Simulation summary

Sc3Ru2Tl [P4/mmm] by HSE06 hybrid DFT => bulk modulus 110 GPa
Pb3CdTe4 [Cmmm] by r2SCAN meta-GGA => formation energy -0.47 eV per atom
Sc5Ru4Pb [P4/mmm], 99Ru Mössbauer spectrum by r2SCAN meta-GGA => mean isomer shift against Ru metal -0.12 mm/s
β-silicon nitride, hydrogen–phosphorus complex (H_{i}–P_{Si}) by HSE06 hybrid DFT (remark: some electrons of P_Si–H_i(-4) may be the host's own; P_Si–H_i(-4) may not be converged) => metastable transition level above valence band (-3/-4) 4.86 eV, metastable transition level below conduction band (-3/-4) 0.92 eV
MgNb4VO12 [P1] by r²SCAN+U => bulk modulus 116 GPa
magnesium molybdate [Cmcm] by r2SCAN meta-GGA (remark: doubtful) => electron effective mass 3.13 electron masses
Sc2V2C3 [C2/m] by r2SCAN meta-GGA => bulk modulus 171 GPa
Hf5AlPb2 [I4/mcm] by r2SCAN meta-GGA => formation energy -0.26 eV per atom
ABBF [R3] by r²SCAN+rVV10 shifted to the HSE06 gap => onset of direct absorption at 1 per μm 8.62 eV, calculated onset above band gap 0.56 eV, onset of direct absorption at 10 per μm 10.06 eV, direct absorption at 589 nm 0.00 per μm, efficiency of an ideal solar cell 0.5 μm thick by direct absorption 0.0 %
AgPH2Se4 [P1] by r2SCAN meta-GGA => calculated least direct gap 2.00 eV
cobalt monosilicide [R-3m] by HSE12s => calculated band gap 0.00 eV
FeRu2RhAl5 [Cmcm] by r2SCAN meta-GGA => volume 13.3 Å³ per atom